When Ga2Al2SnO8 (space group C2/m, No. 12) is calculated with DFT (PBEsol), the unit-cell volume (26 atoms) is 286.5 Å³.
When rock-salt LaS is calculated with r2SCAN+D3(BJ)-ATM, the unit-cell volume is 201.8 Å³, the number of formula units Z is 4 and the volume per atom is 25.23 Å³.
We ran PBE0 on EuMnO3 (space group Pnma, No. 62) and found that its unit-cell volume (20 atoms) is 234.2 Å³.
When Ta5Pd (space group Cmmm, No. 65) is calculated with hybrid DFT (HSE06), the unit-cell volume (Z = 2) is 209.0 Å³.
When Zn4SSe2Te (space group P-4m2, No. 115) is calculated with MACE-MPA-0+D3(BJ) (machine-learned potential), the unit-cell volume (8 atoms) is 186.0 Å³.
We ran DFT (r2SCAN) on Sr(PF6)Cl (space group R3m) and found that its unit-cell volume (hexagonal axes, 27 atoms) is 427.4 Å³ and its volume per atom is 15.83 Å³.
We ran hybrid DFT (HSE06) on YRh2PtB (space group P4/mmm, No. 123) and found that its unit-cell volume is 73.78 Å³ and its number of formula units Z is 1.
We ran DFT (PBEsol) on IrSn2 (space group I4/mcm, No. 140) and found that its unit-cell volume is 235.0 Å³ and its number of atoms in the cell is 12.